{"compound": "Rb3K(CO3)2", "space_group": "P-3m1", "method": "DFT (r2SCAN)", "unit cell volume (12 atoms) [Å³]": 213.1}
{"compound": "LuAg6ScSb4S12", "space_group": "R3", "method": "r2SCAN+rVV10", "cell volume (hexagonal axes) [Å³]": 1822, "number of atoms in the cell": 72, "volume per atom [Å³]": 25.31}
{"compound": "TaIr2", "space_group": "P6422", "method": "DFT-PBEsol", "unit cell volume (Z = 3) [Å³]": 138.8}
{"compound": "MoSi2-type Al2Os", "method": "DFT-PBE", "volume of the unit cell [Å³]": 84.48, "number of formula units Z": 2}
{"compound": "Cl3Hg2I", "space_group": "Pmm2", "method": "HSE06+D3(BJ)", "remark": "doubtful: it relaxed to a cell whose proportions differ from the given one's by over 8%", "volume of the conventional unit cell [Å³]": 178.6, "number of atoms in the cell": 6, "volume per atom [Å³]": 29.77}
{"compound": "AlInN2", "space_group": "I-42d", "method": "PET-OMAD-S (machine-learned potential)", "unit cell volume [Å³]": 203.8, "number of formula units Z": 4}
{"compound": "AsGa4Sb3", "space_group": "Amm2", "method": "DFT-PBEsol", "unit cell volume [Å³]": 433.1, "number of formula units Z": 2, "volume per atom [Å³]": 27.07}
{"compound": "Mo2Nb3Ti2", "space_group": "R-3m", "method": "hybrid DFT (HSE06)", "conventional cell volume (hexagonal axes) [Å³]": 351.5, "number of formula units Z": 3, "volume per atom [Å³]": 16.74}
{"compound": "WRu4Al3", "space_group": "I4/mmm", "method": "MACE-MPA-0 (machine-learned potential)", "unit cell volume (16 atoms) [Å³]": 223.9}
{"compound": "PSc2", "space_group": "P4/nmm", "method": "DFT (r2SCAN)", "volume of the conventional unit cell [Å³]": 111.4, "number of formula units Z": 2}
{"compound": "CsNO26SbTaW6", "space_group": "R3", "method": "r2SCAN+U", "cell volume V (hexagonal axes) [Å³]": 1651, "number of atoms in the cell": 108}
{"compound": "SrAuO2", "space_group": "R-3m", "method": "WC", "unit cell volume (hexagonal axes) [Å³]": 231.9, "number of atoms in the cell": 12, "volume per atom [Å³]": 19.33}
{"compound": "Ba5Zn3", "space_group": "I4/mcm", "method": "DFT-PBEsol", "unit cell volume (Z = 4) [Å³]": 1215, "volume per atom [Å³]": 37.96}
{"compound": "BBa2Ir2Pt2", "space_group": "Imm2", "method": "DFT (r2SCAN)", "unit-cell volume [Å³]": 288.8, "number of atoms in the cell": 14}
{"compound": "F16Pb2Sn4Zr", "space_group": "C2/c", "method": "r2SCAN+rVV10", "conventional cell volume (Z = 4) [Å³]": 1463}
{"compound": "cubic cobalt diselenide", "space_group": "Pa-3", "method": "PBE+D3", "cell volume (12 atoms) [Å³]": 192.2, "volume per atom [Å³]": 16.02}
{"compound": "Rh3In", "space_group": "I4/mmm", "method": "vdW-DF-cx", "conventional cell volume (Z = 2) [Å³]": 119.3}
{"compound": "B5C2", "space_group": "Pnma", "method": "DFT (r2SCAN)", "cell volume [Å³]": 404.9, "number of atoms in the cell": 56}
{"compound": "Al2RuY", "space_group": "Cmcm", "method": "DFT (r2SCAN)", "unit cell volume [Å³]": 302.3, "number of atoms in the cell": 16, "volume per atom [Å³]": 18.90}
{"compound": "YV2CoH6", "space_group": "Amm2", "method": "DFT (LDA)", "unit cell volume (20 atoms) [Å³]": 152.0, "volume per atom [Å³]": 7.601}
{"compound": "FeNiSe4", "space_group": "C2/m", "method": "r2SCAN+rVV10", "volume of the conventional unit cell [Å³]": 224.4, "number of formula units Z": 2}
{"compound": "CaGdSb", "space_group": "I4/mmm", "method": "DFT (r2SCAN)", "volume of the conventional unit cell [Å³]": 369.0, "number of formula units Z": 4}
{"compound": "CaMgO10W4", "space_group": "Amm2", "method": "hybrid DFT (HSE06)", "cell volume V (Z = 2) [Å³]": 396.9}
{"compound": "Ag3BaCaO6Sr", "space_group": "Cm", "method": "DFT-PBEsol", "unit cell volume (24 atoms) [Å³]": 354.2, "volume per atom [Å³]": 14.76}
{"compound": "AgCoPdCl6", "space_group": "Cm", "method": "r2SCAN+U", "unit cell volume (Z = 2) [Å³]": 435.4}
{"compound": "CaKO4Os", "space_group": "P4/nmm", "method": "DFT (r2SCAN)", "cell volume (Z = 2) [Å³]": 190.3}
{"compound": "AlCdCuTe3", "space_group": "I-42d", "method": "DFT (r2SCAN)", "unit cell volume [Å³]": 1431, "number of atoms in the cell": 48}
{"compound": "Ni3Pd2Si5", "space_group": "P2_1/c", "method": "DFT (r2SCAN)", "volume of the unit cell [Å³]": 522.0, "number of atoms in the cell": 40, "volume per atom [Å³]": 13.05}
{"compound": "HfO8Ti2V", "space_group": "Immm", "method": "SevenNet-l3i5 (machine-learned potential)", "cell volume V [Å³]": 266.5, "number of formula units Z": 2}
{"compound": "Cs3S3Tb", "space_group": "C2/m", "method": "DFT (r2SCAN)", "cell volume [Å³]": 1151, "number of atoms in the cell": 28}
{"compound": "actinium oxychloride", "space_group": "P4/nmm", "method": "r2SCAN+rVV10", "unit cell volume [Å³]": 127.4, "number of formula units Z": 2, "volume per atom [Å³]": 21.23}
{"compound": "BaNi2Pb6Sr", "space_group": "Amm2", "method": "DFT (LDA)", "unit cell volume [Å³]": 524.6, "number of atoms in the cell": 20}